Calculated properties

| compound | space group | case | method | result |
|---|---|---|---|---|
| scheelite-type BaMoO4 | I41/a | N on O's site | r2SCAN with HSE06 band edges | zero phonon line (electron capture at charge 0) 3.03 eV; relaxation energy (electron capture at charge 0) 0.96 eV; mean phonon energy (electron capture at charge 0) 73 meV; emission peak if radiative (electron capture at charge 0) 2.07 eV; emission width at 300 K (electron capture at charge 0) 0.66 eV |
| TaNb2Si2 | P4/mbm | - | r2SCAN | phonon-limited resistivity at 300 K 45.7 μΩ cm |
| AgSc5Te8 | F-43m | at 300 K | r2SCAN+rVV10 | cubic forces at classical thermal displacements percent of harmonic 22; four phonon percent of heat carrying phonons scattering 13; tunnelling percent of conductivity 6 |
| Ba2NbN3 | C2/c, monoclinic | - | r2SCAN | static permittivity 19.1 |
| ZrOSe | P213, cubic | hole carriers | HSE06 + spin-orbit coupling | Seebeck coefficient at 300 K (doping 1e+18 per cm³) 516 μV/K; Seebeck coefficient at 300 K (doping 1e+19 per cm³) 319 μV/K; Seebeck coefficient at 300 K (doping 1e+20 per cm³) 141 μV/K; Seebeck coefficient at 300 K (doping 1e+21 per cm³) 40 μV/K |
| ordered W0.5Mo0.5S2 | P-6m2, hexagonal | - | r2SCAN+rVV10 shifted to the HSE06 gap | refractive index at 589 nm (across c) 4.61; refractive index at 589 nm (along c) 3.07 |
| YNiSb | F-43m, cubic | hole carriers | HSE06 + spin-orbit coupling | Seebeck coefficient at 600 K (doping 1e+18 per cm³) 151 μV/K; Seebeck coefficient at 600 K (doping 1e+19 per cm³) 287 μV/K; Seebeck coefficient at 600 K (doping 1e+20 per cm³) 141 μV/K; Seebeck coefficient at 600 K (doping 1e+21 per cm³) 50 μV/K |
| Cd3Se2S | Cc, monoclinic | cadmium vacancy, Wyckoff site 4a, x = 0.02, y = 0.42, z = 0.01 | r2SCAN+rVV10 with HSE06 band edges | zero phonon line (electron capture at charge -1) 0.65 eV; relaxation energy (electron capture at charge -1) 0.41 eV; mean phonon energy (electron capture at charge -1) 14 meV; lower bound on the Huang Rhys factor (electron capture at charge -1) 29.1; classical barrier to nonradiative capture (electron capture at charge -1) 0.04 eV |